{"formula": "Cu2Al2Se3S", "sg": "C2", "case": "(110) surface, ending in Cu over Se, from the bulk band edges", "xc": "r2SCAN", "surface EA [eV]": 3.48}
{"formula": "AgCd2GaS4", "sg": "Pmn21", "case": "(010) slab, outermost layer S, subsurface Ag, from the bulk band edges", "xc": "r2SCAN", "surface EA [eV]": 4.79}
{"formula": "copper(II) oxysulfate", "sg": "C2/m", "case": "(11-1) slab, outermost layer a half-occupied layer of Cu, subsurface O, O, S and CuO2, from the bulk band edges", "xc": "r2SCAN", "surface EA [eV]": 5.75}
{"formula": "Pb4SSe2Te", "sg": "P4/mmm", "case": "(110) slab, 6.2 Å thick film", "xc": "PBEsol", "surface EA [eV]": 3.31}
{"formula": "In4N3As", "sg": "P3m1", "case": "(11-20) slab, 3.7 Å thick film", "xc": "r2SCAN", "surface EA [eV]": 3.86}
{"formula": "Ba2PtHfO6", "sg": "Fm-3m", "case": "(111) slab, outermost layer a half-occupied layer of Pt, subsurface BaO3, from the bulk band edges", "xc": "HSE06", "surface EA [eV]": 1.75}
{"formula": "CsLuCdTe3", "sg": "Cmcm", "case": "(011) slab, outermost layer Cd, subsurface Te, from the bulk band edges", "xc": "HSE06", "surface EA [eV]": 2.73}
{"formula": "GeSi2", "sg": "I41/amd", "case": "(100) slab, 7.8 Å layer with hydrogen surface passivation", "xc": "LDA", "surface EA [eV]": 3.28}
{"formula": "NaBeB3O6", "sg": "Pna21", "case": "(110) surface, ending in O over Na, from the bulk band edges", "xc": "r2SCAN", "surface EA [eV]": 1.78}
{"formula": "Ga3AlSb4", "sg": "P-43m", "case": "(210) slab, outermost layer a half-occupied layer of Sb, subsurface GaAl, from the bulk band edges", "xc": "HSE06", "surface EA [eV]": 3.67}
{"formula": "LaScF6", "sg": "Fm-3m", "case": "(110) slab, outermost layer 2 F, subsurface LaScF2, from the bulk band edges", "xc": "r2SCAN", "surface EA [eV]": 2.59}
{"formula": "Cd2SnAs4", "sg": "Pnma", "case": "(101) slab, outermost layer Cd2As, subsurface As, from the bulk band edges", "xc": "HSE06", "surface EA [eV]": 3.93}
{"formula": "Lu3AlO6", "sg": "R-3", "case": "(10-11) surface, ending in half a plane of Lu over O, from the bulk band edges", "xc": "HSE06", "surface EA [eV]": -0.08}
{"formula": "Na3BeAlSi2O8", "sg": "P21212", "case": "(011) slab, outermost layer 2 O, subsurface Be, from the bulk band edges", "xc": "HSE06", "surface EA [eV]": 1.54}
{"formula": "MgCd3O4", "sg": "P-43m", "case": "(210) slab, outermost layer a half-occupied layer of Cd, subsurface O, Mg (out of MgCd) and O, from the bulk band edges", "xc": "r2SCAN", "surface EA [eV]": 4.59}
{"formula": "hafnium zirconate", "sg": "I41md", "case": "(103) slab, outermost layer 2 O, subsurface 2 Hf (out of Hf3Zr), 2 O, 2 O and 2 O, from the bulk band edges", "xc": "HSE06", "surface EA [eV]": 3.14}
{"formula": "CaBi2O4", "sg": "Fdd2", "case": "(010) slab, 8.9 Å thick film", "xc": "SOGGA", "surface EA [eV]": 2.58}
{"formula": "alpha-PbO2-type tin(IV) oxide", "sg": "Pbcn", "case": "(110) slab, outermost layer O, subsurface Sn, from the bulk band edges", "xc": "r2SCAN", "surface EA [eV]": 5.91, "experiment": "SnO2 (rutile, P42/mnm): surface electron affinity = 4.5 eV (approximate, from conduction band minimum versus vacuum)"}
{"formula": "RbLi2AcBi2", "sg": "P-3m1", "case": "(11-20) slab, 7.3 Å thick film", "xc": "HSE03", "surface EA [eV]": 2.77}
{"formula": "CaOBr", "sg": "C2/m", "case": "sheet, 1 layer", "xc": "r²SCAN+D3(BJ)", "surface EA [eV]": 4.38}
{"formula": "strontium orthoplumbate", "sg": "Pbam", "case": "(111) slab, outermost layer 2 O, subsurface Sr, from the bulk band edges", "xc": "r2SCAN", "surface EA [eV]": 2.97}
{"formula": "2H-TaSe2", "sg": "P63/mmc", "case": "(0001) surface, ending in Se over Ta, from the bulk band edges", "xc": "r²SCAN+rVV10", "surface EA [eV]": 5.53}
{"formula": "PtGeSeS2", "sg": "C2/m", "case": "(20-1) slab, outermost layer Se, subsurface Pt, from the bulk band edges", "xc": "HSE06", "surface EA [eV]": 4.27}
{"formula": "Bi3AsSe3", "sg": "P21/m", "case": "(100) slab, outermost layer Se, subsurface Bi, from the bulk band edges", "xc": "HSE06", "surface EA [eV]": 4.55}